Computed values

* amorphous Al76Si24 oxynitride with 48% N: r²SCAN+rVV10 (remark: a learned potential made the glass) harmonic phonon specific heat at 100 K 0.200 J/g·K, harmonic phonon specific heat at 150 K 0.369 J/g·K, harmonic phonon specific heat at 200 K 0.522 J/g·K, harmonic phonon specific heat at 250 K 0.651 J/g·K, harmonic phonon specific heat at 300 K 0.756 J/g·K, harmonic phonon specific heat at 400 K 0.904 J/g·K
* LiPbNpO5 (C2/c, no. 15): r2SCAN avg. Bader charge (Li) 0.91 e, avg. Bader charge (Pb) 1.49 e, avg. Bader charge (Np) 2.93 e, avg. Bader charge (O) -1.06 e
* celsian-type BaAl2Ge2O8, H in an interstitial position: r²SCAN with HSE06 band edges E(+/-) - E_VBM 4.26 eV, E_CBM - E(+/-) 1.67 eV
* Ca4Ir8P7 (P21/m, no. 11): r2SCAN average Bader volume per Ca atom 12.4 Å^3, average Bader volume per Ir atom 20.1 Å^3, average Bader volume per P atom 15.7 Å^3
* ThOS (P4/nmm), electrons: HSE06+SOC maximum PF/τ at 300 K 3.1 ×10¹⁰ W/(m K² s), maximum PF/τ at 600 K 8.5 ×10¹⁰ W/(m K² s), maximum PF/τ at 900 K 15 ×10¹⁰ W/(m K² s)
* Na2TiTeO6 (R3, no. 146): HSE06+BSE binding energy E_bind of the lowest momentum-direct exciton 1.053 eV, lowest optically allowed excitonic transition energy 3.577 eV, n at 589 nm including e–h interaction 2.038
* MgSnAsP (I212121, no. 24), Al replacing Sn: r²SCAN+rVV10 with HSE06 band edges acceptor ionization energy (0/-) 0.04 eV, E_CBM - E(0/-) 1.67 eV
* PtSc6O12 (R-3, no. 148), at 300 kelvin: r2SCAN size of cubic forces relative to harmonic forces in per cent for classical thermal motion 15, percentage contribution of four-phonon processes to the scattering of heat-carrying phonons 24, percentage of lattice thermal conductivity from wave-like tunnelling 18
* 4H-carborundum, O replacing C paired with B replacing Si: r2SCAN (remark: B_Si–O_C(-1) may not be converged; at or just beyond a band edge in HSE06) acceptor ionization energy (0/-) 2.76 eV
* Be2As2O7 (C2/c, no. 15): r2SCAN valence-band separation Ev1 − Ev2 0.00 eV
* purple plague (gold dialuminide) (Fm-3m, no. 225), under biaxial strain of -1.5% in the (111) plane: optB86b-vdW softest optical mode frequency at q = 0 (negative if unstable) 227.9 1/cm
* SnAs2 (Pnma, no. 62), temperature: 300: Boltzmann equation in the hybrid HSE06 (remark: k-mesh untested) average lattice thermal conductivity at 300 K from the Boltzmann transport equation (HSE06) 7.44 W/m-K, min. principal κL (300 K, BTE, HSE06) 2.26 W/m-K, highest-to-lowest directional ratio of lattice thermal conductivity κl at 300 K obtained by solving the BTE with HSE06 7.35
* NaTl2TiCl6 (P-1): r²SCAN+U+rVV10 formation energy relative to the convex hull 0.0 meV atom⁻¹, volumetric mass density 4.48 g/cm³, energy of formation including the spin-orbit interaction -1.636 eV/atom
* Ag4Zn2Al5 (C2/m, no. 12): r2SCAN elastic stiffness C11 188 GPa, elastic stiffness C12 64.8 GPa, elastic stiffness C13 72.4 GPa, elastic stiffness C22 104 GPa, elastic stiffness C23 72.7 GPa, elastic stiffness C33 167 GPa
* Ca2BN2H (Pnma, no. 62), free carriers (electrons): r²SCAN+SOC Seebeck coefficient S at T = 900 K and doping concentration 1e+18 cm⁻³ -738 uV/K, Seebeck coefficient S at T = 900 K and doping concentration 1e+19 cm⁻³ -539 uV/K, Seebeck coefficient S at T = 900 K and doping concentration 1e+20 cm⁻³ -342 uV/K, Seebeck coefficient S at T = 900 K and doping concentration 1e+21 cm⁻³ -158 uV/K
* tetragonal hafnium(IV) oxide, +2.4% (100) biaxial strain, out-of-plane dimension fixed: rev-vdW-DF2 E_strain 13.86 meV atom⁻¹, mean in-plane stress (negative in compression) 8.557 GPa